First-principles data

With r²SCAN+rVV10, we obtain for glassy ZrTaNbTiOx (Zr:Ta:Nb:Ti = 55:31:7:7) (remark: a learned potential made the glass) a Cahill-Pohl minimum thermal conductivity at 300 K of 0.94 W/(m K), a Cahill-Pohl minimum thermal conductivity at high temperature of 1.1 W/(m K), a longitudinal speed of sound of 5.13 km/s and a transverse speed of sound of 2.60 km/s.
Calculations on glassy HfZrLaOx (Hf:Zr:La = 61:21:18) with r²SCAN+rVV10 (remark: a learned potential made the glass) yield a Cahill-Pohl minimum thermal conductivity at 300 K of 0.86 W/(m K), a Cahill-Pohl minimum thermal conductivity at high temperature of 0.95 W/(m K), a longitudinal speed of sound of 4.68 km/s and a transverse speed of sound of 2.41 km/s.
With r²SCAN+rVV10, we obtain for glassy NbBaTeOx (Nb:Ba:Te = 32:9:59) (remark: a learned potential made the glass) a Cahill-Pohl minimum thermal conductivity at 300 K of 0.61 W/(m K), a Cahill-Pohl minimum thermal conductivity at high temperature of 0.64 W/(m K), a longitudinal speed of sound of 3.44 km/s and a transverse speed of sound of 1.94 km/s.
Calculations on glassy Si–O (92 at.% Si and 8 at.% O, density 2.261 g/cm³) with r²SCAN+rVV10 (remark: a learned potential made the glass) yield a Cahill-Pohl minimum thermal conductivity at 300 K of 1.0 W/(m K), a Cahill-Pohl minimum thermal conductivity at high temperature of 1.3 W/(m K), a longitudinal speed of sound of 7.59 km/s and a transverse speed of sound of 4.47 km/s.
With r²SCAN+rVV10, we obtain for glassy ZnGeWOx (Zn:Ge:W = 52:28:20) (remark: a learned potential made the glass) a Cahill-Pohl minimum thermal conductivity at 300 K of 0.77 W/(m K), a Cahill-Pohl minimum thermal conductivity at high temperature of 0.83 W/(m K), a longitudinal speed of sound of 4.01 km/s and a transverse speed of sound of 2.12 km/s.
Calculations on glassy C:H (27 at.% H, density 2.692 g/cm³) with r²SCAN+rVV10 (remark: a learned potential made the glass; the glass is under strong stress) yield a Cahill-Pohl minimum thermal conductivity at 300 K of 2.0 W/(m K), a Cahill-Pohl minimum thermal conductivity at high temperature of 5.7 W/(m K), a longitudinal speed of sound of 14.5 km/s and a transverse speed of sound of 8.73 km/s.
Calculations on glassy Hf-Al-La-O-N (cation ratio Hf:Al:La = 90:5:5, N/(N+O) = 0.5) with r²SCAN+rVV10 (remark: a learned potential made the glass) yield a Cahill-Pohl minimum thermal conductivity at 300 K of 0.92 W/(m K), a Cahill-Pohl minimum thermal conductivity at high temperature of 1.0 W/(m K), a longitudinal speed of sound of 4.97 km/s and a transverse speed of sound of 2.58 km/s.
Calculations on glassy Si–N–O–H (68 at.% Si, 8 at.% N, 10 at.% O and 14 at.% H, density 2.371 g/cm³) with r²SCAN+rVV10 (remark: a learned potential made the glass) yield a Cahill-Pohl minimum thermal conductivity at 300 K of 1.1 W/(m K), a Cahill-Pohl minimum thermal conductivity at high temperature of 1.4 W/(m K), a longitudinal speed of sound of 7.25 km/s and a transverse speed of sound of 4.12 km/s.
Calculations on amorphous Zn52Ga48 oxide with r²SCAN+rVV10 (remark: a learned potential made the glass) yield a Cahill-Pohl minimum thermal conductivity at 300 K of 0.95 W/(m K), a Cahill-Pohl minimum thermal conductivity at high temperature of 1.1 W/(m K), a longitudinal speed of sound of 5.07 km/s and a transverse speed of sound of 2.58 km/s.
With r²SCAN+rVV10, we obtain for glassy SnGeInOx (Sn:Ge:In = 58:28:14) (remark: a learned potential made the glass) a Cahill-Pohl minimum thermal conductivity at 300 K of 0.92 W/(m K), a Cahill-Pohl minimum thermal conductivity at high temperature of 1.0 W/(m K), a longitudinal speed of sound of 4.89 km/s and a transverse speed of sound of 2.61 km/s.
With r²SCAN+rVV10, we obtain for glassy In–Se (6 at.% In and 94 at.% Se) (remark: a learned potential made the glass; its conductivities tend to be high) a Cahill-Pohl minimum thermal conductivity at 300 K of 0.24 W/(m K), a Cahill-Pohl minimum thermal conductivity at high temperature of 0.24 W/(m K), a longitudinal speed of sound of 2.07 km/s and a transverse speed of sound of 1.09 km/s.
Calculations on glassy Si-Al-Ba-Sr-O-N (cation ratio Si:Al:Ba:Sr = 42:23:23:12, N/(N+O) = 0.44) with r²SCAN+rVV10 (remark: a learned potential made the glass) yield a Cahill-Pohl minimum thermal conductivity at 300 K of 0.93 W/(m K), a Cahill-Pohl minimum thermal conductivity at high temperature of 1.0 W/(m K), a longitudinal speed of sound of 5.43 km/s and a transverse speed of sound of 2.94 km/s.
With r²SCAN+rVV10, we obtain for glassy In–As–Se–S (17 at.% In, 21 at.% As, 56 at.% Se and 6 at.% S) (remark: a learned potential made the glass; its conductivities tend to be high) a Cahill-Pohl minimum thermal conductivity at 300 K of 0.31 W/(m K), a Cahill-Pohl minimum thermal conductivity at high temperature of 0.31 W/(m K), a longitudinal speed of sound of 2.51 km/s and a transverse speed of sound of 1.34 km/s.
Calculations on glassy Zr-Hf-Y-O-N (cation ratio Zr:Hf:Y = 45:34:21, N/(N+O) = 0.08) with r²SCAN+rVV10 (remark: a learned potential made the glass) yield a Cahill-Pohl minimum thermal conductivity at 300 K of 0.97 W/(m K), a Cahill-Pohl minimum thermal conductivity at high temperature of 1.1 W/(m K), a longitudinal speed of sound of 5.39 km/s and a transverse speed of sound of 2.72 km/s.
With r²SCAN+rVV10, we obtain for glassy SnGaAlOx (Sn:Ga:Al = 40:36:24) (remark: a learned potential made the glass) a Cahill-Pohl minimum thermal conductivity at 300 K of 1.1 W/(m K), a Cahill-Pohl minimum thermal conductivity at high temperature of 1.3 W/(m K), a longitudinal speed of sound of 5.89 km/s and a transverse speed of sound of 3.04 km/s.
With r²SCAN+rVV10, we obtain for glassy SnGaZnOx (Sn:Ga:Zn = 34:33:33) (remark: a learned potential made the glass) a Cahill-Pohl minimum thermal conductivity at 300 K of 0.97 W/(m K), a Cahill-Pohl minimum thermal conductivity at high temperature of 1.1 W/(m K), a longitudinal speed of sound of 5.08 km/s and a transverse speed of sound of 2.61 km/s.
With r²SCAN+rVV10, we obtain for glassy hafnium titanium silicon oxide (Ti/(Hf+Ti+Si) = 0.25, Si/(Hf+Ti+Si) = 0.22) (remark: a learned potential made the glass) a Cahill-Pohl minimum thermal conductivity at 300 K of 0.98 W/(m K), a Cahill-Pohl minimum thermal conductivity at high temperature of 1.1 W/(m K), a longitudinal speed of sound of 5.04 km/s and a transverse speed of sound of 2.74 km/s.
Calculations on glassy Ag–Te (21 at.% Ag and 79 at.% Te) with r²SCAN+rVV10 (remark: a learned potential made the glass; its conductivities tend to be high) yield a Cahill-Pohl minimum thermal conductivity at 300 K of 0.28 W/(m K), a Cahill-Pohl minimum thermal conductivity at high temperature of 0.28 W/(m K), a longitudinal speed of sound of 2.51 km/s and a transverse speed of sound of 1.27 km/s.
With r²SCAN+rVV10, we obtain for glassy SiSrCaOx (Si:Sr:Ca = 60:24:16) (remark: a learned potential made the glass) a Cahill-Pohl minimum thermal conductivity at 300 K of 0.93 W/(m K), a Cahill-Pohl minimum thermal conductivity at high temperature of 1.0 W/(m K), a longitudinal speed of sound of 5.24 km/s and a transverse speed of sound of 2.93 km/s.
Calculations on amorphous Al75Hf10Zr10La5 oxide with r²SCAN+rVV10 (remark: a learned potential made the glass) yield a Cahill-Pohl minimum thermal conductivity at 300 K of 1.2 W/(m K), a Cahill-Pohl minimum thermal conductivity at high temperature of 1.5 W/(m K), a longitudinal speed of sound of 6.59 km/s and a transverse speed of sound of 3.51 km/s.
Calculations on amorphous C58B42 at 1.859 g/cm³ with r²SCAN+rVV10 (remark: a learned potential made the glass) yield a Cahill-Pohl minimum thermal conductivity at 300 K of 1.7 W/(m K), a Cahill-Pohl minimum thermal conductivity at high temperature of 2.8 W/(m K), a longitudinal speed of sound of 11.2 km/s and a transverse speed of sound of 6.31 km/s.
Calculations on glassy Ge–Te (31 at.% Ge and 69 at.% Te) with r²SCAN+rVV10 (remark: a learned potential made the glass; its conductivities tend to be high) yield a Cahill-Pohl minimum thermal conductivity at 300 K of 0.25 W/(m K), a Cahill-Pohl minimum thermal conductivity at high temperature of 0.25 W/(m K), a longitudinal speed of sound of 2.24 km/s and a transverse speed of sound of 1.23 km/s.
With r²SCAN+rVV10, we obtain for amorphous Hf59La41 oxynitride with 29% N (remark: a learned potential made the glass) a Cahill-Pohl minimum thermal conductivity at 300 K of 0.76 W/(m K), a Cahill-Pohl minimum thermal conductivity at high temperature of 0.82 W/(m K), a longitudinal speed of sound of 4.43 km/s and a transverse speed of sound of 2.26 km/s.
With r²SCAN+rVV10, we obtain for glassy GaGeZnOx (Ga:Ge:Zn = 43:30:27) (remark: a learned potential made the glass) a Cahill-Pohl minimum thermal conductivity at 300 K of 0.96 W/(m K), a Cahill-Pohl minimum thermal conductivity at high temperature of 1.1 W/(m K), a longitudinal speed of sound of 5.05 km/s and a transverse speed of sound of 2.61 km/s.